First-principles data

Compound, Symmetry, Method, Remark, Result
SrPb2Se3, Immm, r2SCAN, -, "Eg (r2SCAN, no SOC) 1.61 eV"
scandium polonide (ScPo), P6_3/mmc, G₀W₀@r²SCAN, -, τe at 2 eV (G₀W₀) 1.3 fs; electron inelastic mean free path λ at 2 eV in the G0W0 approximation 0.3 nm; electron inelastic mean free path λ at 5 eV in the G0W0 approximation 0.5 nm; G0W0 hole lifetime at 2 eV 13.3 fs; G0W0 hole inelastic mean free path at 2 eV 6.5 nm
LaCoPb, P4/nmm, PBEsol, -, "mass density 9.331 g/cc; mean nearest-neighbour distance 2.803 Å; unit-cell parameter a 4.558 Å; c-axis lattice parameter 6.938 Å; ⟨dNN⟩ (Pb site, 4-fold coordination) 2.694 Å"
CuSe6Cl2, P-1, r2SCAN, -, highest magnetic moment on any atom 0.44 μ_B; spontaneous magnetization 0.00 T; energy by which FM order is favored over the best competing order -6 meV per magnetic atom
PuPd2, Fd-3m, SevenNet-0 (machine-learned potential), -, GH 10.69 GPa; Young's modulus E in the Hill approximation 30.79 GPa; elastic stiffness coefficient c11 89.42 GPa; elastic stiffness coefficient c12 83.62 GPa; elastic stiffness coefficient c44 23.50 GPa; maximum zone-centre vibrational frequency of the computational cell 198.2 cm⁻¹
C8H10FeO4, P-1, r²SCAN+rVV10, without LO-TO splitting, maximum zone-center phonon frequency (no LO-TO splitting) 3072 cm⁻¹
YbFe(OH)2Cl2, Cm, r²SCAN+U+rVV10, -, Yb local moment 0.09 μ_B; Fe local moment 3.46 μ_B
calcium niobium oxynitride (CaNbO2N), Pmc2_1, r2SCAN, -, n (E ∥ a) 2.328; index of refraction for b-polarized light 2.498; nc 2.640